Task: estimate the r2SCAN+rVV10 result for Mg4NiRh (space group #180).
Answer: unit cell volume 311.8 Å³ and number of atoms in the cell 18

Q: What does PBE give for lanthanum fluoride (LaF3) (space group #221)?
A: The unit cell volume (Z = 1) is 102.8 Å³ and the volume per atom is 25.70 Å³.

Task: estimate the PET-MAD-S 1.6 (machine-learned potential) result for Rb2CaMgSb2 (space group #115).
Answer: unit cell volume (Z = 1) 222.9 Å³

Task: estimate the MACE-MPA-0 (machine-learned potential) result for Co3RuSi4 (space group #146).
Answer: unit cell volume (hexagonal axes, 24 atoms) 274.1 Å³

Q: What does r2SCAN give for CeCuIn (space group #189)?
A: The unit cell volume is 203.8 Å³, the number of atoms in the cell is 9 and the volume per atom is 22.65 Å³.

Task: estimate the r2SCAN result for Ca2CdSbP (space group Cmc21).
Answer: unit cell volume (20 atoms) 526.8 Å³

Q: What does rigid-ion Morse (force field) give for gadolinium titanate (Gd2Ti2O7) (space group #12)?
A: The unit cell volume (22 atoms) is 338.4 Å³.

Q: What does r2SCAN give for Ce3PuO8 (space group R-3m)?
A: The unit cell volume (hexagonal axes, 36 atoms) is 479.5 Å³ and the volume per atom is 13.32 Å³.